Simulation summary

When strontium tin bromide (SrSnBr<sub>6</sub>) [Fm-3m] is calculated with GGA-PBEsol, the unit cell volume (32 atoms) is 1408 Å³.